Computed values

tetragonal ordered Mg0.75Cd0.25Te [P-4m2], lithium substituting for magnesium, defect at 2f (0.5, 0.5, 0.25), synthesis conditions under which it forms most readily / r2SCAN+rVV10 with HSE06 band edges (remark: further charges may be stable) / formation energy with Fermi level in mid gap 0.17 eV
tetragonal Ca2SiB2O7 [P-42_1m], interstitial hydrogen, at the defect's most favorable μ limit / r2SCAN with HSE06 band edges / formation energy with Fermi level in mid gap 2.00 eV
hexagonal MoTe2 (molybdenum telluride) [P-6m2], tungsten substituting for molybdenum, Wyckoff site 2h, x = 1/3, y = 2/3, z = 0.32, optimal growth conditions for forming this defect / r2SCAN+rVV10 with HSE06 band edges (remark: further charges may be stable) / formation energy with Fermi level in mid gap 0.14 eV
ScInS3 [Cmc21], interstitial H, in the growth that favours it most / r2SCAN+rVV10 with HSE06 band edges (remark: further charges may be stable) / formation energy with Fermi level in mid gap 1.02 eV